LaAuO3 [#11]; DFT-r2SCAN (remark: doubtful); me*: 2.10 m_0